{"compound": "ordered LiBr₀.₇₅Cl₀.₂₅", "space_group": "#221", "method": "PBE", "unit cell volume (8 atoms) [Å³]": 160.2}
{"compound": "Al₃Ni₂Cu", "space_group": "#123", "method": "r2SCAN", "unit cell volume [Å³]": 72.48, "number of atoms in the cell": 6}
{"compound": "SnSrO₃", "space_group": "#74", "method": "rigid-ion Morse (force field)", "unit cell volume (Z = 4) [Å³]": 267.6}
{"compound": "Al₂RuRe", "space_group": "#129", "method": "r2SCAN", "unit cell volume [Å³]": 110.4, "number of atoms in the cell": 8}
{"compound": "CoBaSi", "space_group": "#129", "method": "SevenNet-l3i5 (machine-learned potential)", "remark": "doubtful: it relaxed to a cell whose proportions differ from the given one's by over 8%", "unit cell volume [Å³]": 155.7, "number of atoms in the cell": 6, "volume per atom [Å³]": 25.94}
{"compound": "SnLa₂O₅", "space_group": "#62", "method": "r2SCAN", "unit cell volume [Å³]": 524.2, "number of formula units Z": 4}
{"compound": "Pd₆NbMg", "space_group": "#123", "method": "PET-OMAD-S (machine-learned potential)", "unit cell volume [Å³]": 119.5, "number of formula units Z": 1}
{"compound": "RuFrF₆", "space_group": "#166", "method": "r2SCAN", "unit cell volume (hexagonal axes) [Å³]": 464.9, "number of atoms in the cell": 24}